{"compound": "C14H20N2O", "space_group": "#2", "method": "r²SCAN+rVV10", "elastic constant (C44) [GPa]": 7.2, "elastic constant (C55) [GPa]": 7.7, "elastic constant (C66) [GPa]": 7.5, "elastic constant (C14) [GPa]": 0.3, "elastic constant (C15) [GPa]": 1.2, "elastic constant (C16) [GPa]": -4.4}
{"compound": "BaYPuO6", "space_group": "#163", "method": "r²SCAN", "elastic constant (C11) [GPa]": 161, "elastic constant (C12) [GPa]": 93.5, "elastic constant (C13) [GPa]": 46.7, "elastic constant (C33) [GPa]": 64.6, "elastic constant (C44) [GPa]": 31.7, "elastic constant (C15) [GPa]": 11.4}
{"compound": "Zn2InAsO6", "space_group": "C2/c", "method": "r²SCAN", "elastic constant (C11) [GPa]": 206, "elastic constant (C12) [GPa]": 92.9, "elastic constant (C13) [GPa]": 108, "elastic constant (C22) [GPa]": 284, "elastic constant (C23) [GPa]": 137, "elastic constant (C33) [GPa]": 330}
{"compound": "Sr2GaVO6", "space_group": "#225", "method": "r²SCAN", "elastic constant (C11) [GPa]": 303, "elastic constant (C12) [GPa]": 126, "elastic constant (C44) [GPa]": 125}
{"compound": "Ba3Cu2Zn2P4", "space_group": "P-3m1", "method": "r²SCAN", "elastic constant (C11) [GPa]": 122, "elastic constant (C12) [GPa]": 28.0, "elastic constant (C13) [GPa]": 39.2, "elastic constant (C33) [GPa]": 119, "elastic constant (C44) [GPa]": 37.9, "elastic constant (C14) [GPa]": -4.4}
{"compound": "Ca3Ni2P3", "space_group": "#63", "method": "r²SCAN", "elastic constant (C11) [GPa]": 179, "elastic constant (C12) [GPa]": 41.1, "elastic constant (C13) [GPa]": 40.3, "elastic constant (C22) [GPa]": 137, "elastic constant (C23) [GPa]": 47.0, "elastic constant (C33) [GPa]": 146}
{"compound": "La4PTe2Se", "space_group": "#10", "method": "r²SCAN+rVV10", "elastic constant (C44) [GPa]": 55.2, "elastic constant (C55) [GPa]": 54.4, "elastic constant (C66) [GPa]": 39.1, "elastic constant (C15) [GPa]": -24.1, "elastic constant (C25) [GPa]": 24.4, "elastic constant (C35) [GPa]": -0.2}
{"compound": "CuBF4", "space_group": "#14", "method": "r²SCAN", "elastic constant (C11) [GPa]": 27.7, "elastic constant (C12) [GPa]": 12.4, "elastic constant (C13) [GPa]": 11.7, "elastic constant (C22) [GPa]": 32.2, "elastic constant (C23) [GPa]": 11.9, "elastic constant (C33) [GPa]": 39.7}
{"compound": "La3Ru3Zn8", "space_group": "#71", "method": "r²SCAN", "elastic constant (C11) [GPa]": 141, "elastic constant (C12) [GPa]": 39.2, "elastic constant (C13) [GPa]": 64.8, "elastic constant (C22) [GPa]": 94.6, "elastic constant (C23) [GPa]": 57.6, "elastic constant (C33) [GPa]": 109}
{"compound": "C13H21NaO4", "space_group": "#1", "method": "r²SCAN+rVV10", "elastic constant (C44) [GPa]": 7.5, "elastic constant (C55) [GPa]": 3.7, "elastic constant (C66) [GPa]": 4.3, "elastic constant (C14) [GPa]": 0.2, "elastic constant (C15) [GPa]": 0.3, "elastic constant (C16) [GPa]": 0.3}
{"compound": "CaMn4O6", "space_group": "#4", "method": "r²SCAN+U and HSE06", "elastic constant (C11) [GPa]": 236, "elastic constant (C12) [GPa]": 85.6, "elastic constant (C13) [GPa]": 82.9, "elastic constant (C22) [GPa]": 225, "elastic constant (C23) [GPa]": 103, "elastic constant (C33) [GPa]": 253}
{"compound": "YMgAu2Al2", "space_group": "P-3m1", "method": "r²SCAN", "elastic constant (C11) [GPa]": 192, "elastic constant (C12) [GPa]": 89.8, "elastic constant (C13) [GPa]": 57.9, "elastic constant (C33) [GPa]": 105, "elastic constant (C44) [GPa]": 38.4, "elastic constant (C14) [GPa]": -4.6}
{"compound": "Ag3Mg2PtO6", "space_group": "#12", "method": "r²SCAN", "elastic constant (C46) [GPa]": -0.4}
{"compound": "Ti3Al", "space_group": "#59", "method": "r²SCAN", "elastic constant (C44) [GPa]": 58.1, "elastic constant (C55) [GPa]": 80.0, "elastic constant (C66) [GPa]": 68.5}
{"compound": "Ti(N3)Cl3", "space_group": "P-1", "method": "r²SCAN+rVV10", "elastic constant (C45) [GPa]": -2.7, "elastic constant (C46) [GPa]": -1.6, "elastic constant (C56) [GPa]": -0.8}
{"compound": "Ba6Si2O", "space_group": "P21/c", "method": "r²SCAN", "elastic constant (C44) [GPa]": 16.7, "elastic constant (C55) [GPa]": 13.0, "elastic constant (C66) [GPa]": 13.9, "elastic constant (C15) [GPa]": 0.4, "elastic constant (C25) [GPa]": 1.0, "elastic constant (C35) [GPa]": -1.9}